TlPbAsF6 in #143 was studied in r2SCAN+rVV10, where its E_above_hull equals 40 meV per atom, its cohesive energy Ec equals 3.82 eV atom⁻¹, its mass density equals 6.92 g/cm³ and its ΔEf with SOC equals -2.223 eV atom⁻¹. LiYPtSn in #216 was studied in r²SCAN, where its E_above_hull equals 0.0 meV per atom, its cohesive energy Ec equals 4.65 eV atom⁻¹, its mass density equals 9.03 g/cm³ and its ΔEf with SOC equals -0.979 eV atom⁻¹. lithium metaarsenate in #15 was studied in r²SCAN, where its E_above_hull equals 27 meV per atom, its cohesive energy Ec equals 4.28 eV atom⁻¹ and its mass density equals 3.72 g/cm³. In experiments on it, the density is 3.66 g/cm³ (single crystal, pycnometry). Within r²SCAN, chopinite magnesium phosphate is found to have an E_above_hull of 0.0 meV per atom, a cohesive energy Ec of 5.52 eV atom⁻¹ and a mass density of 3.06 g/cm³. In the lab, it shows a density of 2.74 g/cm³ (monoclinic). BaFeAtO6 in #149 was studied in r2SCAN+U, where its E_above_hull equals 38 meV per atom, its mass density equals 5.75 g/cm³ and its ΔEf with SOC equals -1.331 eV atom⁻¹. Within r²SCAN, CaCrH5 in #62 is found to have an E_above_hull of 0.0 meV per atom, a cohesive energy Ec of 2.82 eV atom⁻¹ and a mass density of 2.60 g/cm³. Within r²SCAN, Rb4PuF10 in #83 is found to have an E_above_hull of 19 meV per atom, a cohesive energy Ec of 4.04 eV atom⁻¹, a mass density of 4.37 g/cm³ and a ΔEf with SOC of -3.058 eV atom⁻¹. Sr5PbTe6 in #12 was studied in r2SCAN+rVV10, where its E_above_hull equals 10 meV per atom, its cohesive energy Ec equals 4.09 eV atom⁻¹, its mass density equals 5.33 g/cm³ and its ΔEf with SOC equals -1.747 eV atom⁻¹. Within r²SCAN, Cs3Re2OF10 in #139 is found to have an E_above_hull of 3 meV per atom, a cohesive energy Ec of 4.49 eV atom⁻¹, a mass density of 4.89 g/cm³ and a ΔEf with SOC of -2.689 eV atom⁻¹. Ba2ScInS5 in #36 was studied in r2SCAN+rVV10, where its E_above_hull equals 14 meV per atom, its cohesive energy Ec equals 4.95 eV atom⁻¹ and its mass density equals 4.30 g/cm³. Rb2CdThS4 in #10 was studied in r2SCAN+rVV10, where its E_above_hull equals 38 meV per atom, its cohesive energy Ec equals 4.33 eV atom⁻¹, its mass density equals 4.83 g/cm³ and its ΔEf with SOC equals -1.623 eV atom⁻¹. SrCa2F7 in #12 was studied in r²SCAN, where its E_above_hull equals 70 meV per atom, its cohesive energy Ec equals 4.97 eV atom⁻¹ and its mass density equals 3.40 g/cm³. Within r²SCAN, TiO(SO4)·H2O in #19 is found to have an E_above_hull of 0.0 meV per atom, a cohesive energy Ec of 4.82 eV atom⁻¹ and a mass density of 2.73 g/cm³. Measurements on TiO(SO4)·H2O (P212121) find a density of 2.71 g/cm³ (orthorhombic). CsTl2LaF6 in #146 was studied in r²SCAN, where its E_above_hull equals 90 meV per atom, its cohesive energy Ec equals 4.46 eV atom⁻¹, its mass density equals 5.66 g/cm³ and its ΔEf with SOC equals -3.017 eV atom⁻¹. Within r²SCAN, Li4Sr3Sn2N6 in #12 is found to have an E_above_hull of 4 meV per atom, a cohesive energy Ec of 3.69 eV atom⁻¹, a mass density of 4.67 g/cm³ and a ΔEf with SOC of -0.558 eV atom⁻¹. Within r2SCAN+rVV10, Eu4BiI5 in C2/m is found to have an E_above_hull of 8 meV per atom, a cohesive energy Ec of 3.62 eV atom⁻¹, a mass density of 5.78 g/cm³ and a ΔEf with SOC of -1.658 eV atom⁻¹. Gd2ICl5 in Pm was studied in r2SCAN+rVV10, where its E_above_hull equals 23 meV per atom, its cohesive energy Ec equals 4.56 eV atom⁻¹, its mass density equals 4.79 g/cm³ and its ΔEf with SOC equals -2.481 eV atom⁻¹. Within r2SCAN+rVV10, pyrite-type MgTe2 in Pa-3 is found to have an E_above_hull of 0.0 meV per atom, a cohesive energy Ec of 2.99 eV atom⁻¹, a mass density of 5.31 g/cm³ and a ΔEf with SOC of -0.709 eV atom⁻¹. Within r2SCAN+U, SrCaMnWO6 in #216 is found to have an E_above_hull of 95 meV per atom and a mass density of 5.99 g/cm³. Within r2SCAN+rVV10, NaLiBa2Cl6 in #14 is found to have an E_above_hull of 20 meV per atom, a cohesive energy Ec of 4.16 eV atom⁻¹ and a mass density of 3.37 g/cm³. LiYAuAl in #216 was studied in r²SCAN, where its E_above_hull equals 0.0 meV per atom, its cohesive energy Ec equals 3.85 eV atom⁻¹, its mass density equals 7.18 g/cm³ and its ΔEf with SOC equals -0.692 eV atom⁻¹. Within r²SCAN, LiCe2Ag3S6 in #12 is found to have an E_above_hull of 51 meV per atom, a cohesive energy Ec of 4.21 eV atom⁻¹ and a mass density of 5.30 g/cm³. LiBeN in #14 was studied in r²SCAN, where its E_above_hull equals 0.0 meV per atom, its cohesive energy Ec equals 4.39 eV atom⁻¹ and its mass density equals 1.97 g/cm³. Within r²SCAN, CsGe in #218 is found to have an E_above_hull of 0.0 meV per atom, a cohesive energy Ec of 2.60 eV atom⁻¹ and a mass density of 4.19 g/cm³. Experimentally, it has a density of 4.28 g/cm³ (cubic). Within r2SCAN+rVV10, CH8AsN3O4 in #14 is found to have an E_above_hull of 56 meV per atom, a cohesive energy Ec of 3.99 eV atom⁻¹ and a mass density of 2.18 g/cm³. Within r2SCAN+U, CaSnVO5 in #15 is found to have an E_above_hull of 52 meV per atom, a mass density of 4.60 g/cm³ and a ΔEf with SOC of -2.529 eV atom⁻¹. thiourea (CH4N2S) in #62 was studied in r2SCAN+rVV10, where its E_above_hull equals 20 meV per atom, its cohesive energy Ec equals 3.97 eV atom⁻¹ and its mass density equals 1.53 g/cm³. C18H15NO4 in P-1 was studied in r2SCAN+rVV10, where its E_above_hull equals 211 meV per atom, its cohesive energy Ec equals 5.20 eV atom⁻¹ and its mass density equals 1.52 g/cm³. Pb5GeSe6 in #12 was studied in r2SCAN+rVV10, where its E_above_hull equals 33 meV per atom, its cohesive energy Ec equals 3.55 eV atom⁻¹, its mass density equals 7.88 g/cm³ and its ΔEf with SOC equals -0.479 eV atom⁻¹. C16H10AgF6N4O2Sb in #2 was studied in r2SCAN+rVV10, where its E_above_hull equals 275 meV per atom, its cohesive energy Ec equals 5.06 eV atom⁻¹, its mass density equals 2.25 g/cm³ and its ΔEf with SOC equals -0.486 eV atom⁻¹. Within r2SCAN+rVV10, C6H4Cl2N2NiO in P2/c is found to have an E_above_hull of 385 meV per atom, a cohesive energy Ec of 4.87 eV atom⁻¹ and a mass density of 2.27 g/cm³. Within r²SCAN, Rb2MgPd2O6 in #12 is found to have an E_above_hull of 0.0 meV per atom, a cohesive energy Ec of 3.94 eV atom⁻¹ and a mass density of 5.30 g/cm³.